Computed values

| formula | symmetry | theory | remark | result |
|---|---|---|---|---|
| SnGe2S3 | Pnma | r2SCAN+rVV10 | - | magnetic moment 0.00 μB/formula unit |
| Ir3RhFe | P-1 | r2SCAN | - | magnetic moment 0.00 μB/formula unit |
| CrBaSiS4 | I-4 | r2SCAN+rVV10 | - | magnetic moment 0.00 μB/formula unit |
| FeW3 | P4/mmm | r2SCAN | the magnetic order is undecided | total spin moment per formula unit 2.66 μB |
| NiTeSe | C2/m | r2SCAN | - | magnetic moment per formula unit 0.00 μB |
| Al3Ag4Pd2Li3 | I4/mmm | r2SCAN | - | net magnetic moment 0.00 μB per formula unit |
| beta-bismuth tetratitanate | - | r2SCAN | - | total moment μ_tot 0.00 μB per formula unit |
| Be2ZnTe3 | I-4m2 | r2SCAN+rVV10 | - | net magnetic moment 0.00 μB/formula unit |
| RbBaNbO4 | P-3m1 | PBE | - | M_tot per f.u. 0.00 μB |
| HfMn2Se4 | C2/c | r2SCAN+rVV10 | - | total magnetic moment 0.00 μB per formula unit |
| InCuBaF7 | C2/c | r2SCAN | the magnetic order is undecided | net magnetic moment 0.00 μB per formula unit |
| cubic double perovskite barium zinc tungstate | - | r2SCAN0 | - | net moment per formula unit 0.00 μB |
| barium metavanadate | C222 | r2SCAN | - | magnetic moment 0.00 μB/formula unit |
| MnHfO4 | P2_1/c | HSE06 | - | total moment μ_tot 0.00 μB per formula unit |
| La4Ru2MnFeSi4 | I-42m | PBEsol | another spin order may be lower | net magnetic moment 2.48 μB per formula unit |
| PtIrFeV | Pmmm | WC | doubtful | total magnetic moment per formula unit 1.48 μB |
| SnMn3Ni4O12 | Im-3 | r2SCAN | another spin order may be lower | total spin moment per formula unit 16.4 μB |
| Cd2SeS | P3m1 | HSE06+D3 | - | total magnetic moment 0.00 μB/formula unit |
| Fe2CoSi | Fm-3m | OFR2 | - | total magnetic moment per formula unit 4.88 μB |
| IrCu2O4 | Fd-3m | r2SCAN | - | total spin moment 0.8 μB per formula unit |
| Ta5Mo11 | Pm | r2SCAN | - | total magnetic moment per formula unit 0.00 μB |
| Cr5B3 | I4/mcm | BLYP | - | magnetic moment 0.00 μB/formula unit |
| SnCu2SiO6 | Pmm2 | PBEsol+SOC | not the ground state | total magnetic moment per formula unit 1.95 μB |
| InPtMg | F-43m | r2SCAN | - | magnetic moment per formula unit 0.00 μB |
| CuAs2O6 | P-1 | LC-ωPBE | another spin order may be lower | magnetic moment 1.00 μB per formula unit |
| NiTh2P2 | P6_3/mmc | r2SCAN | - | magnetic moment 0.00 μB per formula unit |
| Rh6MgP4 | P-6m2 | PBE | - | total magnetic moment 0.00 μB/formula unit |
| In2P2O7 | R-3 | r2SCAN+U | - | net moment 0.00 μB/formula unit |
| SnP2S6 | R3 | HSE06+D3 | - | M_tot per f.u. 0.00 μB |
| CuCo | P-6m2 | PBE | - | total spin moment 1.64 μB per formula unit |
| PrNi5 | P6/mmm | MGGAC | - | magnetic moment per formula unit 3.77 μB |
| CaPd5C3 | P-3 | r2SCAN | - | total spin moment 0.00 μB per formula unit |